Computed values

At the r2SCAN + spin-orbit coupling level, ZnGaSnSb3 (Imm2) (remark: The undoped crystal's own electrons and holes change the coefficient by 10 μV/K or more up to 10¹⁹ per cm³ at 300 K, up to 10²⁰ at 600 K and up to 10²⁰ at 900 K, and the second set's often at heavier doping and lower temperature too. Those values, of which some even have their sign reversed, hang on the gap, and on giving electrons and holes the same relaxation time. r2SCAN can close a real gap) shows an intrinsic Seebeck coefficient along the a axis at 300 K of -157 μV K⁻¹, an intrinsic Seebeck coefficient along the a axis at 600 K of -146 μV K⁻¹, an intrinsic Seebeck coefficient along the a axis at 900 K of -124 μV K⁻¹, a b-axis Seebeck coefficient α_b (undoped, T = 300 K) of -76 μV K⁻¹, a b-axis Seebeck coefficient α_b (undoped, T = 600 K) of -98 μV K⁻¹ and a b-axis Seebeck coefficient α_b (undoped, T = 900 K) of -91 μV K⁻¹.

At the HSE03+SOC level, the (010) face of TiPt₂ (No. 71) (9.4 Å film) shows a computed energy band gap of 0.00 eV.

At the HLE17 level, a sheet of PtV2Te6 (C2/m) (2 layers) shows a DOS within ~0.2 eV of E_F of 0.589 states/eV per atom, a spin polarization near E_F of 34.84 % and a largest local magnetic moment (spin contribution) of 2.372 μ_B.

At the r²SCAN level, Ba₉Sc₂Si₆O₂₄ (No. 148) shows a G of 52 GPa and an elastic modulus of 132 GPa.